Calculated properties

- TiO (space group I4/mmm, #139): harmonic phonons (r²SCAN+U, with PBEsol+U's Born charges) r2SCAN+U most negative phonon frequency (0 if no imaginary modes) 0 1/cm, maximum phonon frequency (r2SCAN+U) 585 1/cm, average phonon frequency (r2SCAN+U) 315 1/cm, ω_upper/ω_lower of the lowest-lying phonon gap (r2SCAN+U, 1 if none) 1.15, phonon zero-point energy E_ZP from r2SCAN with a Hubbard U correction 58.7 meV/atom, vibrational contribution to the entropy at T = 298 K from r2SCAN with a Hubbard U correction 39.6 J/(mol K); vs expt.: TiO (α): standard entropy 35 J/(mol K) (298 K)